DFT-r2SCAN predicts that Li<sub>2</sub>Pd (P-3m1) has a ΔH<sub>f</sub> of -0.3 eV atom⁻¹. DFT-PBEsol predicts that C<sub>2</sub>HfNb (P4/nmm) (2 + 2 superlattice) has a ΔH<sub>f</sub> of -0.8 eV atom⁻¹. DFT-r2SCAN gives LaNiSi (I4<sub>1</sub>md) a ΔH<sub>f</sub> of -0.7 eV atom⁻¹. DFT-r2SCAN predicts that C<sub>2</sub>N<sub>5</sub>Ti<sub>4</sub>V<sub>3</sub> (R-3m) has a ΔH<sub>f</sub> of -1.4 eV atom⁻¹.